Calculated properties

Task: estimate the r2SCAN+U result for Cu2NbV3(PO4)6 in P1.
Answer: net moment 0.1 μB per atom

Q: What does DFT-r2SCAN give for La2CoSn4 in Amm2?
A: The net moment is 0.0 μB per atom.

Task: estimate the r2SCAN+D4 result for BPO4NH3 in P1.
Answer: net moment 0.0 μB per atom

Task: estimate the DFT-r2SCAN result for Tb2Zr2O7 in Fd-3m (remark: 4f moments left out).
Answer: net moment 0.0 μB per atom

Q: What does DFT-HSE06 give for Pb2SnO4 in P42/mbc?
A: The net moment is 0.0 μB per atom.

Task: estimate the DFT-r2SCAN result for Pd5AlP in P4/mmm.
Answer: net moment 0.0 μB per atom

Task: estimate the TASK result for LiOsBi2O6 in R3.
Answer: net moment 0.3 μB per atom

Q: What does DFT-r2SCAN give for YZnSn in P6_3/mmc?
A: The net moment is 0.0 μB per atom.